Computed values

wurtzite magnesium selenide (No. 186), biaxially strained by +1% in the (0001) plane by DFT (r2SCAN) → lowest optical phonon at the zone centre (negative if imaginary) 62.21 cm⁻¹, mean electronic relative permittivity 4.236, long-wavelength refractive index (mean over directions) 2.058, birefringence (extraordinary less ordinary index) 0.024 [experiment: unstrained MgSe (phase not stated): refractive index = 2.42 (at 589 nm); unstrained MgSe (rock salt, Fm-3m): electronic permittivity = 5.9]
MgV$_{2}$O$_{6}$ (magnesium metavanadate) (No. 12), biaxially strained by -0.8% in the (010) plane by hybrid DFT (HSE06) → lowest optical phonon at the zone centre (negative if imaginary) 87.57 cm⁻¹